Computed values

PET-OMat-S (machine-learned potential) run on CoNiB in Ima2, #46 finished: cell volume = 104.2 Å³, number of formula units Z = 4, volume per atom = 8.680 Å³
DFT-LDA run on Y2O3 in R-3c, #167 finished: unit-cell volume (hexagonal axes, Z = 6) = 414.7 Å³
r²SCAN run on Hf4AlC2Se in P-6m2 finished: cell volume = 129.7 Å³, number of formula units Z = 1, volume per atom = 16.22 Å³
SevenNet-0 (machine-learned potential) run on Au7CdInGa2 in C2, #5 finished: unit cell volume (Z = 2) = 440.1 Å³, volume per atom = 20.00 Å³
PET-MAD-S 1.6+D3(BJ) (machine-learned potential) run on KTlSe3 in Cmc21 finished: volume of the conventional unit cell = 581.5 Å³, number of formula units Z = 4
r2SCAN+U run on TiOF in P21/c, #14 finished: unit-cell volume = 128.5 Å³, number of atoms in the cell = 12, volume per atom = 10.71 Å³
BEEF-vdW run on RbPH in P1 finished: cell volume V (6 atoms) = 182.4 Å³
PET-OMat-S (machine-learned potential) run on SiN2 in Pa-3, #205 finished: cell volume V = 89.86 Å³, number of formula units Z = 4, volume per atom = 7.489 Å³
r²SCAN run on Y3Al in Pm-3m finished: unit-cell volume = 110.2 Å³, number of formula units Z = 1, volume per atom = 27.55 Å³
r2SCAN+rVV10 run on Cs2AgBiI6 in P-3m1 finished: unit-cell volume = 425.7 Å³, number of formula units Z = 1
GGA-PBEsol run on BaSrCaPbSe4 in P2/m, #10 finished: cell volume (Z = 1) = 238.8 Å³
GGA-PBEsol run on Hf2ZrPt3Ni3Zn3 in Imm2 finished: cell volume V (Z = 2) = 357.9 Å³